Calculated properties

PET-OMAD-S (machine-learned potential) predicts that orthorhombic CoNiSi₂ (Pmn2₁) has a cell volume of 92.90 Å³ and a number of formula units Z of 2. GGA-PBE predicts that trigonal Hf₂ZrCN₂ (P3̄m1) has a unit cell volume (6 atoms) of 72.77 Å³. GGA-PBEsol gives Ba2HfNbO6 (P4/mmm) a unit cell volume (Z = 1) of 139.8 Å³ and a volume per atom of 13.98 Å³. PET-MAD-S 1.6 (machine-learned potential) predicts that cubic ZrNF (F4̄3m) has a unit cell volume of 138.4 Å³ and a number of atoms in the cell of 12.